Simulation summary

Compound	Functional	Remark	Result
amorphous Ge0.05Se0.63S0.32	r2SCAN+rVV10	a learned potential made the glass	harmonic heat capacity at 500 K 0.381 J g⁻¹ K⁻¹; harmonic heat capacity at 600 K 0.384 J g⁻¹ K⁻¹
amorphous Si–C (6 at.% Si and 94 at.% C, 2.103 g/cm3)	r2SCAN+rVV10	a learned potential made the glass	harmonic heat capacity at 100 K 0.155 J g⁻¹ K⁻¹; harmonic heat capacity at 150 K 0.311 J g⁻¹ K⁻¹; harmonic heat capacity at 200 K 0.477 J g⁻¹ K⁻¹; harmonic heat capacity at 250 K 0.637 J g⁻¹ K⁻¹; harmonic heat capacity at 300 K 0.786 J g⁻¹ K⁻¹; harmonic heat capacity at 400 K 1.04 J g⁻¹ K⁻¹
amorphous B40Mo34W16Si10	r²SCAN	a learned potential made the glass	harmonic heat capacity at 100 K 0.132 J g⁻¹ K⁻¹; harmonic heat capacity at 150 K 0.190 J g⁻¹ K⁻¹; harmonic heat capacity at 200 K 0.231 J g⁻¹ K⁻¹; harmonic heat capacity at 250 K 0.261 J g⁻¹ K⁻¹; harmonic heat capacity at 300 K 0.283 J g⁻¹ K⁻¹; harmonic heat capacity at 400 K 0.310 J g⁻¹ K⁻¹